{"compound": "hexagonal Ba3Ru2TaO9", "space_group": "P63/mmc", "method": "DFT-r2SCAN", "remark": "the magnetic order is undecided", "magnetization M [μB per atom]": 0.1}